Computed values

According to r²SCAN + spin-orbit coupling, Zn2Ba2O2TeSe [P3m1, #156] has a valence spin splitting of 0.00 meV, a conduction spin splitting of 0.00 meV and a conduction spin splitting coefficient α of 0.13 eV Å.
According to r²SCAN + spin-orbit coupling, C16H12AgClN2O4S [P-1, #2] has a valence spin splitting of 0.00 meV, a valence spin splitting coefficient α of 0.00 eV Å, a conduction spin splitting of 0.00 meV and a conduction spin splitting coefficient α of 0.00 eV Å.
At the r²SCAN + spin-orbit coupling level, MgRaF4 [Cmc2_1, #36] shows a valence spin splitting of 0.00 meV and a conduction spin splitting of 0.00 meV.
At the r²SCAN + spin-orbit coupling level, C7H9N3O2 [P-1] shows a valence spin splitting of 0.00 meV, a valence spin splitting coefficient α of 0.00 eV Å, a conduction spin splitting of 0.00 meV and a conduction spin splitting coefficient α of 0.00 eV Å.
According to r²SCAN + spin-orbit coupling, CoMgIO6 [P312, #149] has a valence spin splitting of 9 meV and a conduction spin splitting of 14 meV.
At the r²SCAN + spin-orbit coupling level, CdCs2I3Cl [Immm, #71] shows a valence spin splitting of 0.00 meV, a valence spin splitting coefficient α of 0.00 eV Å, a conduction spin splitting of 0.00 meV and a conduction spin splitting coefficient α of 0.00 eV Å.
According to r²SCAN + spin-orbit coupling, AuMgRbS2 [Cmme, #67] has a valence spin splitting of 0.00 meV, a valence spin splitting coefficient α of 0.00 eV Å, a conduction spin splitting of 0.00 meV and a conduction spin splitting coefficient α of 0.00 eV Å.
At the r²SCAN + spin-orbit coupling level, Sb4O5Br2 [P2_1/c, #14] shows a valence spin splitting of 0.00 meV, a valence spin splitting coefficient α of 0.00 eV Å, a conduction spin splitting of 0.00 meV and a conduction spin splitting coefficient α of 0.00 eV Å.
According to r²SCAN + spin-orbit coupling, Ti2Pb2Cs2O7 [P-3m1, #164] has a valence spin splitting of 0.00 meV, a valence spin splitting coefficient α of 0.00 eV Å, a conduction spin splitting of 0.00 meV and a conduction spin splitting coefficient α of 0.00 eV Å.
According to r²SCAN + spin-orbit coupling, HfS2 [P6_3/mmc, #194] has a valence spin splitting of 0.00 meV, a valence spin splitting coefficient α of 0.00 eV Å, a conduction spin splitting of 0.00 meV and a conduction spin splitting coefficient α of 0.00 eV Å.
At the r²SCAN + spin-orbit coupling level, SnPbAg2Cl6 [R3, #146] shows a valence spin splitting of 0.00 meV, a valence spin splitting coefficient α of 0.06 eV Å, a conduction spin splitting of 200 meV and a conduction spin splitting coefficient α of 0.91 eV Å.
At the r²SCAN + spin-orbit coupling level, InS [I4/mmm, #139] shows a valence spin splitting of 0.00 meV, a valence spin splitting coefficient α of 0.00 eV Å, a conduction spin splitting of 0.00 meV and a conduction spin splitting coefficient α of 0.00 eV Å.
At the r²SCAN + spin-orbit coupling level, AuICl6 [P-1] shows a valence spin splitting of 0.00 meV, a valence spin splitting coefficient α of 0.00 eV Å, a conduction spin splitting of 0.00 meV and a conduction spin splitting coefficient α of 0.00 eV Å.
According to r²SCAN + spin-orbit coupling, ordered Rb0.5K0.5S [P-62m, #189] has a valence spin splitting of 0.00 meV and a conduction spin splitting of 0.00 meV.
At the r²SCAN + spin-orbit coupling level, InLiSi2O6 [C2/c, #15] shows a valence spin splitting of 0.00 meV, a valence spin splitting coefficient α of 0.00 eV Å, a conduction spin splitting of 0.00 meV and a conduction spin splitting coefficient α of 0.00 eV Å.
At the r²SCAN + spin-orbit coupling level, VSrNaS4 [P2_1/m, #11] shows a valence spin splitting of 0.00 meV, a valence spin splitting coefficient α of 0.00 eV Å, a conduction spin splitting of 0.00 meV and a conduction spin splitting coefficient α of 0.00 eV Å.